At the MACE-MPA-0 (machine-learned potential) level, NiCuErSi2 (I-4m2) shows a volume of the unit cell (10 atoms) of 153.2 Å³ and a volume per atom of 15.32 Å³.